Simulation summary

At the HSE06 level, CaPdSi [#14] shows a cell volume of 235.6 Å³, a number of atoms in the cell of 12 and a volume per atom of 19.63 Å³. At the r²SCAN level, InBAlAs3 [#8] shows a volume of the conventional unit cell (Z = 2) of 252.7 Å³ and a volume per atom of 21.06 Å³. According to r2SCAN+rVV10, K2Cu2MnTe4 [C2/m] has a volume of the conventional unit cell of 487.8 Å³ and a number of formula units Z of 2. At the r²SCAN level, MoIr [P-6m2] shows a unit cell volume of 29.61 Å³, a number of atoms in the cell of 2 and a volume per atom of 14.80 Å³. According to r²SCAN, W2MoAl7Co [#8] has a unit cell volume (Z = 2) of 317.6 Å³. At the r²SCAN level, Y12Cu5Bi [Immm] shows a conventional cell volume of 946.1 Å³, a number of atoms in the cell of 36 and a volume per atom of 26.28 Å³. At the r²SCAN level, KTlF2 [#166] shows a volume of the unit cell (hexagonal axes, Z = 3) of 241.6 Å³. According to MACE-MPA-0+D3(BJ) (machine-learned potential), ZnZrO3 [R3c] has a unit-cell volume (hexagonal axes) of 359.2 Å³ and a number of atoms in the cell of 30. At the PET-OMAD-S (machine-learned potential) level, Al3InPAs3 [#25] shows a unit cell volume of 187.6 Å³ and a number of formula units Z of 1. According to r2SCAN+rVV10, FeZrI6 [#163] has a cell volume (Z = 2) of 586.6 Å³. At the PBE level, HgO [Pnma] shows a unit-cell volume (8 atoms) of 149.8 Å³ and a volume per atom of 18.73 Å³. At the r²SCAN level, Mg3CuGa12 [P4/mmm] shows a unit-cell volume of 275.8 Å³ and a number of atoms in the cell of 16.